First-principles data

I4/mmm BaO2(001) with a P63/mmc Hf(0001) overlayer by r2SCAN+rVV10 (remark: this method failed a lab check: work of separation) -> W_sep 7.23 J/m2
InSr3P3 (Pnma) by r2SCAN+rVV10 -> calculated bandgap 1.1 eV